First-principles data

Calculations on fluorite ceric oxide with PET-OMat-S (machine-learned potential) yield a volume of the unit cell (12 atoms) of 163.1 Å³.
Calculations on SnSSe (#31) with PBE+D3(BJ) yield a unit cell volume of 288.4 Å³ and a number of formula units Z of 4.
With SevenNet-l3i5 (machine-learned potential), we obtain for NbTaTi6Si8 (#25) a cell volume V of 241.8 Å³ and a number of atoms in the cell of 16.
With r²SCAN+rVV10, we obtain for Sn4GeS5Se5 (Cm) a unit cell volume (30 atoms) of 720.7 Å³.
Calculations on CsPbAs (#160) with r²SCAN yield a volume of the conventional unit cell (hexagonal axes) of 343.7 Å³ and a number of atoms in the cell of 9.
With PBEsol, we obtain for ordered Sc0.625In0.375N (#71) a unit-cell volume of 374.5 Å³ and a number of atoms in the cell of 32.
With PBE, we obtain for ZnHfO3 (C2/m) a unit cell volume of 255.1 Å³ and a number of atoms in the cell of 20.
With r²SCAN, we obtain for InThMo2N5 (#146) a unit cell volume (hexagonal axes) of 2150 Å³ and a number of formula units Z of 18.